Simulation summary

## C18H14BrN3O2S [P-1]
r2SCAN+rVV10 results
distance to the convex hull: 289 meV/atom
cohesive energy per atom: 5.08 eV atom⁻¹
theoretical density: 1.66 g/cm^3

## BaSnP2O8 [P-3]
r2SCAN results
distance to the convex hull: 0.0 meV/atom
cohesive energy per atom: 5.49 eV atom⁻¹
theoretical density: 4.51 g/cm^3
formation energy per atom including spin-orbit coupling: -2.588 eV atom⁻¹
experiment: BaSnP2O8 (C2/m): density 4.369 g/cm³ (single crystal, 298 K, X-ray density, single-crystal X-ray diffraction)

## ZnBi2Se4 [C2/m]
r2SCAN+rVV10 results
distance to the convex hull: 61 meV/atom
cohesive energy per atom: 3.00 eV atom⁻¹
theoretical density: 7.26 g/cm^3
formation energy per atom including spin-orbit coupling: -0.414 eV atom⁻¹

## MgCa3Li2Si2N6 [C2/m]
r2SCAN results
distance to the convex hull: 0.0 meV/atom
cohesive energy per atom: 4.75 eV atom⁻¹
theoretical density: 2.96 g/cm^3